We ran r2SCAN on cubic Ra2OsH6 in Fm-3m, No. 225 and found that its NN Os–H separation is 1.73 angstrom and its NN Ra–H separation is 2.95 angstrom.